Simulation summary

LuTeCl (space group P3m1, #156)
functional: r2SCAN+rVV10
total magnetic moment per formula unit: 0.00 μB

Pt3Pb2Te2 (space group R-3m, #166)
functional: r2SCAN
total magnetic moment per formula unit: 0.00 μB

Ba2Y2O5 (space group C2/m, #12)
functional: r2SCAN
total magnetic moment per formula unit: 0.00 μB

CoTiF6 (space group Fm-3m, #225)
functional: PBEsol+SOC
remark: another spin order may be lower
total magnetic moment per formula unit: 3.00 μB

BaMg2CdPb2 (space group Amm2, #38)
functional: r2SCAN
total magnetic moment per formula unit: 0.00 μB

LaAu2Sn (space group R-3m)
functional: r2SCAN
total magnetic moment per formula unit: 0.00 μB

RbCaZnF6 (space group Imma, #74)
functional: r2SCAN
total magnetic moment per formula unit: 0.00 μB

PrCoGe (space group P4/nmm, #129)
functional: r2SCAN
remark: 4f moments left out
total magnetic moment per formula unit: 0.00 μB

RhIr2 (space group Immm, #71)
functional: HSE06
total magnetic moment per formula unit: 0.00 μB

Ga2TeSe (space group P-6m2)
functional: r2SCAN+rVV10
total magnetic moment per formula unit: 0.00 μB

Th3P4-type La3Se4
functional: r2SCAN
total magnetic moment per formula unit: 0.00 μB

LiPdH3 (space group Pm-3m)
functional: PBEsol
total magnetic moment per formula unit: 0.00 μB

Li2CdS2 (space group P-4m2)
functional: HSEsol
total magnetic moment per formula unit: 0.00 μB

dichromium pentafluoride (space group C2/c, #15)
functional: rSCAN
remark: other calculations of this phase find no net moment
total magnetic moment per formula unit: 7.0 μB

La2CuPd5S8 (space group Pmmm)
functional: PBEsol
total magnetic moment per formula unit: 0.00 μB

Pt9AuAs2Se6 (space group P1, #1)
functional: PBEsol
total magnetic moment per formula unit: 0.00 μB

NiPt4CuGa2 (space group P4/mmm)
functional: r2SCAN
total magnetic moment per formula unit: 0.00 μB

CsLiFeS2 (space group Cmme, #67)
functional: r2SCAN
total magnetic moment per formula unit: 0.00 μB

Sr2(SO4)F2 (space group C2, #5)
functional: r2SCAN
total magnetic moment per formula unit: 0.00 μB

Y2CrTcSi2C (space group Cm, #8)
functional: r2SCAN
total magnetic moment per formula unit: 0.00 μB

Ta6MnAl6 (space group R-3m)
functional: r2SCAN
total magnetic moment per formula unit: 0.00 μB

Ir6ZnAl5 (space group P4/mmm)
functional: r2SCAN
total magnetic moment per formula unit: 0.00 μB

SrCa(CO3)2 (space group P21/m, #11)
functional: r2SCAN
total magnetic moment per formula unit: 0.00 μB

Ba2FeSnO6 (space group Fm-3m)
functional: PBEsol
total magnetic moment per formula unit: 4.00 μB